AlFeRh2 (space group Fm-3m); r²SCAN; Bader volume averaged over Rh sites 18.9 Å3; Bader volume averaged over Fe sites 10.0 Å3; Bader volume averaged over Al sites 5.5 Å3
Ga9Rh4Sc11 (space group Cmmm); r²SCAN; Bader volume averaged over Sc sites 11.7 Å3; Bader volume averaged over Rh sites 22.7 Å3; Bader volume averaged over Ga sites 24.2 Å3
UPd3Rb2S6 (space group Fmmm); r²SCAN; Bader volume averaged over Rb sites 28.4 Å3; Bader volume averaged over Pd sites 19.7 Å3; Bader volume averaged over U sites 19.1 Å3; Bader volume averaged over S sites 28.2 Å3
RhCuLa2O6 (space group P-1); r²SCAN+U; Bader volume averaged over La sites 17.6 Å3; Bader volume averaged over Cu sites 8.4 Å3; Bader volume averaged over Rh sites 10.6 Å3; Bader volume averaged over O sites 11.5 Å3
AuRaO2 (space group C2/m); r²SCAN; Bader volume averaged over Ra sites 26.8 Å3; Bader volume averaged over Au sites 23.2 Å3; Bader volume averaged over O sites 13.5 Å3
ZrCuLiS3 (space group P2_1/m); r²SCAN; Bader volume averaged over Li sites 3.6 Å3; Bader volume averaged over Cu sites 12.1 Å3; Bader volume averaged over Zr sites 12.7 Å3; Bader volume averaged over S sites 25.3 Å3
BaUO4 (space group Pbcm); r²SCAN; Bader volume averaged over Ba sites 23.6 Å3; Bader volume averaged over U sites 14.5 Å3; Bader volume averaged over O sites 14.8 Å3
VNi12Sb3 (space group P4/mmm); r²SCAN; Bader volume averaged over V sites 9.2 Å3; Bader volume averaged over Ni sites 11.4 Å3; Bader volume averaged over Sb sites 16.3 Å3
RbKCeF6 (space group P-31c); r²SCAN; Bader volume averaged over Rb sites 27.7 Å3; Bader volume averaged over K sites 20.2 Å3; Bader volume averaged over Ce sites 16.0 Å3; Bader volume averaged over F sites 19.3 Å3
Sn2CuCoSc2 (space group P3m1); r²SCAN; Bader volume averaged over Sc sites 11.8 Å3; Bader volume averaged over Co sites 17.9 Å3; Bader volume averaged over Cu sites 17.8 Å3; Bader volume averaged over Sn sites 26.9 Å3
BaYPt10 (space group Pmmm); r²SCAN; Bader volume averaged over Ba sites 22.2 Å3; Bader volume averaged over Y sites 15.1 Å3; Bader volume averaged over Pt sites 18.7 Å3
CoFeMnTa (space group F-43m); r²SCAN; Bader volume averaged over Ta sites 13.8 Å3; Bader volume averaged over Mn sites 11.3 Å3; Bader volume averaged over Fe sites 13.2 Å3; Bader volume averaged over Co sites 13.4 Å3